DFT results

Within r²SCAN+rVV10, a-Hf31.9La1.7O66.4 (remark: a learned potential made the glass) is found to have a harmonic lattice specific heat CV at 500 K of 0.319 kJ/(kg K) and a harmonic lattice specific heat CV at 600 K of 0.330 kJ/(kg K). Within r²SCAN+rVV10, amorphous antimony-selenium-sulfur (19 at.% Sb, 38 at.% Se and 43 at.% S) (remark: a learned potential made the glass) is found to have a harmonic lattice specific heat CV at 500 K of 0.362 kJ/(kg K) and a harmonic lattice specific heat CV at 600 K of 0.365 kJ/(kg K). a-Si37.6Al4.7O8.7N49.1 was studied in r²SCAN+rVV10 (remark: a learned potential made the glass), where its harmonic lattice specific heat CV at 100 K equals 0.168 kJ/(kg K), its harmonic lattice specific heat CV at 150 K equals 0.320 kJ/(kg K), its harmonic lattice specific heat CV at 200 K equals 0.463 kJ/(kg K), its harmonic lattice specific heat CV at 250 K equals 0.589 kJ/(kg K), its harmonic lattice specific heat CV at 300 K equals 0.695 kJ/(kg K) and its harmonic lattice specific heat CV at 400 K equals 0.855 kJ/(kg K).